Computed values

When Ta3Si2Ge4 (C2) is calculated with DFT (PBE) (remark: doubtful: it includes the strain energy of another functional's geometry), the E_f is -0.27 eV per atom.
When lithium hexafluorobismuthate (R-3) is calculated with DFT (r2SCAN), the E_f is -2.36 eV per atom.
We ran DFT (r2SCAN) on ScNiGa2 (Cmcm) and found that its E_f is -0.69 eV per atom.
We ran r2SCAN+rVV10 on La2AcAu3Sb4 (I-42d) and found that its E_f is -1.08 eV per atom.
We ran DFT (PBEsol) on KThAu2Ge2 (P-3m1) and found that its E_f is -0.51 eV per atom.
When Ac2PtTl4In4 (P4/mmm) is calculated with DFT (r2SCAN), the E_f is -0.47 eV per atom.
When Mn2TiS6 (P-3m1) is calculated with r2SCAN+rVV10, the E_f is -1.04 eV per atom.
When half-Heusler TaFeSb is calculated with DFT-LDA, the E_f is -0.44 eV per atom.
We ran DFT (r2SCAN) on Cs3LaBi2 (Ibam) and found that its E_f is -0.74 eV per atom.
When Li2BaSiSe4 (I-42m) is calculated with r2SCAN+rVV10, the E_f is -1.42 eV per atom.
We ran hybrid DFT (HSE06) on Cd3TiO5 (P3m1) and found that its E_f is -1.68 eV per atom.
We ran hybrid DFT (HSE06) on cristobalite-type boron phosphate (I-4) and found that its E_f is -2.42 eV per atom.
As measured, SeCl4 (C2/c) has a formation enthalpy of -189 kJ/mol (298 K). When selenium tetrachloride (I41/amd) is calculated with DFT (r2SCAN), the E_f is -0.27 eV per atom.
We ran DFT (r2SCAN) on CsCu2I2Br (Cmcm) and found that its E_f is -0.79 eV per atom.
We ran r2SCAN+U on MnPO4·H2O (C2/c) and found that its E_f is -1.96 eV per atom.
We ran DFT (PBE) on V5CP3 (P63/mcm) and found that its E_f is -0.75 eV per atom.
We ran DFT (r2SCAN) on magnesium (I4/mmm) and found that its E_f is 0.03 eV per atom.
We ran r2SCAN+rVV10 on K4RhPdC4 (P-3m1) and found that its E_f is 0.12 eV per atom.
We ran DFT (r2SCAN) on Ta2RuB2 (I4/mmm) and found that its E_f is 0.01 eV per atom.
We ran r2SCAN+rVV10 on Y2GeI2 (P-3m1) and found that its E_f is -1.45 eV per atom.
We ran DFT (r2SCAN) on AcPd2 (I41/amd) and found that its E_f is -0.79 eV per atom.
We ran r2SCAN+rVV10 on zirconium diarsenide (Pnma) and found that its E_f is -0.99 eV per atom.
When ordered Ga0.5Al0.5As0.5Sb0.5 (R3m) is calculated with PW91, the E_f is -0.30 eV per atom.
When LuNi5 (P6/mmm) is calculated with DFT (r2SCAN), the E_f is -0.30 eV per atom.